[DFT-r2SCAN] LiTi2CoIr2Al2 [P-4m2]: energy above the convex hull = 6 meV atom⁻¹, cohesive energy = 5.48 eV atom⁻¹, DOS(EF) = 0.59 per eV per atom, unrenormalized Sommerfeld coefficient γ0 = 11.12 mJ/(mol K²), density ρ = 9.08 g cm⁻³, DFT+SOC formation energy = -0.835 eV atom⁻¹
[DFT-r2SCAN] Sr2Ca5Sn3N2 [Cmmm]: energy above the convex hull = 6 meV atom⁻¹, cohesive energy = 3.69 eV atom⁻¹, DOS(EF) = 0.10 per eV per atom, unrenormalized Sommerfeld coefficient γ0 = 2.9 mJ/(mol K²), density ρ = 4.11 g cm⁻³, DFT+SOC formation energy = -0.907 eV atom⁻¹
[DFT-r2SCAN] Ti4Co5Ni [P4/mmm]: energy above the convex hull = 61 meV atom⁻¹, cohesive energy = 5.00 eV atom⁻¹, DOS(EF) = 0.51 per eV per atom, unrenormalized Sommerfeld coefficient γ0 = 12.1 mJ/(mol K²), density ρ = 7.06 g cm⁻³
[DFT-r2SCAN] ZrNi2Zn [Fm-3m]: energy above the convex hull = 39 meV atom⁻¹, cohesive energy = 4.51 eV atom⁻¹, DOS(EF) = 0.65 per eV per atom, unrenormalized Sommerfeld coefficient γ0 = 6.12 mJ/(mol K²), density ρ = 8.22 g cm⁻³